Computed values

compound & symmetry & system & functional & remark & result \\
\hline
CrFCl$_2$ & Immm & - & SCAN & - & hole effective mass (harmonic mean over directions) 1.904 mₑ; maximum local spin moment 2.872 μB \\
LaCrGa5 & P4/mmm & - & r2SCAN meta-GGA & - & La-5d N(E$_F$) per eV per La atom 0.26; La-4f N(E$_F$) per eV per La atom 0.10; Cr-3d N(E$_F$) per eV per Cr atom 0.48; Ga-4s N(E$_F$) per eV per Ga atom 0.045; Ga-4p N(E$_F$) per eV per Ga atom 0.23 \\
silver sulfate (Ag$_2$SO$_4$) & I$\bar{4}$2m & - & r2SCAN meta-GGA & - & in-plane (ab) hole effective mass 0.88 mₑ; hole effective mass along the c axis 2.3 mₑ \\
palladium tetrafluoride (PdF$_4$) & P2/c & - & r²SCAN+rVV10 shifted to the HSE06 gap & - & zero-frequency electronic refractive index 1.87; ε$_{inf}$ 3.49; n(589 nm) 1.93; birefringence in the long-wavelength limit 0.179; 589 nm birefringence 0.200; constringence 18 \\
BiSe2 & C2/m & - & r²SCAN+rVV10 & - & C$_{11}$ 83.5 GPa; C$_{12}$ 40.8 GPa; C$_{13}$ 27.0 GPa; C$_{22}$ 56.4 GPa; C$_{23}$ 39.9 GPa; C$_{33}$ 70.8 GPa \\
Cr$_2$FePtNi$_2$ & P4mm & - & DFT (PBEsol) & - & formation energy 0.01 eV per atom \\
Bi3InO6 & R-3 & - & GW (G0W0 from r²SCAN) & - & calculated bandgap 3.66 eV \\
lithium calcium germanate (Li$_2$CaGeO$_4$) & I$\bar{4}$2m & (100) surface, outermost layer 2 O, subsurface Li$_2$CaGe & r2SCAN meta-GGA & - & calculated band gap energy at the crystal face 4.21 eV \\
TiTaC$_2$ & R$\bar{3}$m & - & PBEsol + spin-orbit coupling & - & λ 0.48; relative contribution of the three lowest phonon branches to λ 35 %; T$_c$ 2.1 K; anisotropic superconducting transition temperature 2.3 K; superconducting transition temperature from the McMillan formula 2.6 K; T$_c$^AD 2.6 K \\
SrHfPtAu2 & P21/m & - & PET-MAD, harmonic, on a structure that the potential relaxed and DFT didn't & - & lowest Γ-point optical phonon frequency from a machine-learned potential (negative if imaginary) 7 cm⁻¹; maximum phonon frequency at Γ from a machine-learned interatomic potential (no NAC) 161 cm⁻¹; minimum phonon frequency over cell-doubling q-points with a machine-learned interatomic potential (negative values denote imaginary frequencies) 3 cm⁻¹; MLIP minimum phonon frequency ω$_{min}$ (negative if imaginary, otherwise 0) 0 cm⁻¹; phonon ω$_{max}$ (MLIP) 163 cm⁻¹; average vibrational frequency calculated with a machine-learned force field 94 cm⁻¹ \\
LuZrRu2 & Fm-3m & - & PET-OMAD-S (machine-learned potential) & - & volume per atom 17.2 Å³/atom \\
SnGe$_3$Si$_6$ & I$\bar{4}$m2 & uniaxially strained by -3% along [110] & r2SCAN meta-GGA & without LO-TO splitting & maximum zone-center phonon frequency (no LO-TO splitting) 480 cm⁻¹ \\
Ca$_2$Pd$_3$PtAs$_4$ & P$\bar{4}$m2 & - & HSE06 hybrid DFT & - & bandgap calculated with spin–orbit coupling (SOC) 0.00 eV \\
K2MnF2Cl4 & I4/mmm & - & HSE06 hybrid DFT & - & ω$_{max}$(Γ) of the simulation cell 653.1 cm⁻¹; maximum local spin moment 2.818 μB \\
MnAu$_6$Zn & I4mm & - & r2SCAN meta-GGA & - & formation energy -0.17 eV per atom \\
BiCd2O2(PO4) & Cmc21 & - & r2SCAN meta-GGA & - & calculated direct gap E$_g$,dir with spin-orbit coupling included 3.17 eV \\